{"compound": "chalcopyrite ZnSiN₂", "method": "a learned potential, quasi-harmonic to first order, at constant pressure, without any electrons' part, on a structure that the potential relaxed and DFT didn't", "heat capacity at constant pressure at 300 K by a learned potential [J/(mol K)]": 62.4}
{"compound": "CuMg₅", "space_group": "P4/mmm", "method": "DFT (r2SCAN)", "energy above hull [meV/atom]": 39, "cohesive energy [eV/atom]": 2.08, "states at Fermi level [per eV per atom]": 0.36, "unenhanced Sommerfeld coefficient [mJ/(mol K²)]": 5.10, "density [g/cm³]": 2.55}
{"compound": "Ta₂SeS₂", "space_group": "P2₁/m", "method": "DFT (r2SCAN)", "energy above hull [meV/atom]": 28, "cohesive energy [eV/atom]": 5.94, "states at Fermi level [per eV per atom]": 0.41, "unenhanced Sommerfeld coefficient [mJ/(mol K²)]": 4.80, "density [g/cm³]": 8.86, "formation energy with spin-orbit coupling [eV/atom]": -1.069}
{"compound": "Pd₃Pt₅", "space_group": "R-3m", "method": "PBEsol+DMFT", "electronic heat capacity coefficient γ [mJ/(mol K²)]": 40.200}
{"compound": "Mo₈W₃Ta", "space_group": "Immm", "method": "DFT (r2SCAN)", "energy above hull [meV/atom]": 3, "cohesive energy [eV/atom]": 6.46, "states at Fermi level [per eV per atom]": 0.47, "unenhanced Sommerfeld coefficient [mJ/(mol K²)]": 13.3, "density [g/cm³]": 13.08, "formation energy with spin-orbit coupling [eV/atom]": -0.047}
{"compound": "AgMn2S4", "space_group": "Fd-3m", "method": "DFT (r2SCAN)", "energy above hull [meV/atom]": 0.0, "cohesive energy [eV/atom]": 3.72, "states at Fermi level [per eV per atom]": 0.37, "unenhanced Sommerfeld coefficient [mJ/(mol K²)]": 6.16, "density [g/cm³]": 4.32}
{"compound": "Ca2SrO3", "space_group": "P-3m1", "method": "PET-OMAD-S (machine-learned potential)", "entropy at 298.15 K [J/(mol K)]": 138.60}
{"compound": "Sc2VC3", "space_group": "Pbam", "method": "DFT (r2SCAN)", "energy above hull [meV/atom]": 3, "cohesive energy [eV/atom]": 6.56, "states at Fermi level [per eV per atom]": 0.40, "unenhanced Sommerfeld coefficient [mJ/(mol K²)]": 5.70, "density [g/cm³]": 4.29}